- hexagonal CdSe(0001)B grown on rhombohedral NiTiO₃(0001), fit 2: r2SCAN+rVV10 with HSE06 band edges valence offset (film less substrate) 0.544 eV, conduction offset (film less substrate) -2.16 eV
- Na2FeSnS4 (space group I-4): r2SCAN+rVV10 effective density of valence states at 300 K 2e+20 per cm³, distance to the next valence band of its spin 1.99 eV, distance to the valence top of the other spin 0.76 eV